* Ti6RuTe2 in P-62m, No. 189: r2SCAN reflectance trough wavelength 520 nm, dip reflectance 51 %
* La3Sn4 in Cmcm, No. 63: r2SCAN reflectance trough wavelength 410 nm, dip reflectance 46 %